First-principles data

Within r2SCAN, V2TiScB6 (No. 38) is found to have a magnetic moment of 0.00 μB per formula unit.

Within PBE+D3, MnNa2Ge2Se6 (No. 140) (remark: D3 may have made this false; in its own antiferromagnetic order) is found to have a magnetic moment of 0.00 μB per formula unit.

Mn2SrCl6 (No. 162) was studied in r2SCAN (remark: other calculations of this phase find no net moment), where its magnetic moment equals 10.00 μB per formula unit.

Within r2SCAN, TlNbHf2 (No. 123) is found to have a magnetic moment of 0.00 μB per formula unit.

Within r2SCAN, Ni8Co2MnFe (No. 162) (remark: another spin order may be lower) is found to have a magnetic moment of 15.66 μB per formula unit.

Within PBEsol, Be2CuPt (No. 225) is found to have a magnetic moment of 0.00 μB per formula unit.

Within r2SCAN+U, PdCoMgO3 (No. 10) is found to have a magnetic moment of 0.00 μB per formula unit.

Within r2SCAN, ZrMg7 (No. 225) is found to have a magnetic moment of 1.24 μB per formula unit.

vanadium(IV) oxyfluoride (VOF2) (No. 33) was studied in r2SCAN+U, where its magnetic moment equals 0.00 μB per formula unit.

Within r2SCANh, Sn16Zn8Cd7WSb32 (No. 81) is found to have a magnetic moment of 0.00 μB per formula unit.

Within rev-vdW-DF2, Pt3Tl2O4 (No. 139) is found to have a magnetic moment of 0.00 μB per formula unit.

Within r2SCANh, Zn15BaS16 (No. 186) is found to have a magnetic moment of 0.00 μB per formula unit.

Within r2SCAN+rVV10, Al5Sb4P (No. 33) is found to have a magnetic moment of 0.00 μB per formula unit.

MnCaCs2Br6 (No. 164) was studied in r2SCAN+rVV10 (remark: other calculations of this phase find no net moment), where its magnetic moment equals 5.0 μB per formula unit.

Within rVV10, chromium tetraphosphide (CrP4) (No. 15) (remark: in its own antiferromagnetic order) is found to have a magnetic moment of 0.00 μB per formula unit.

Within PBE, Ni2CoMnB2 (No. 42) (remark: another spin order may be lower) is found to have a magnetic moment of 2.88 μB per formula unit.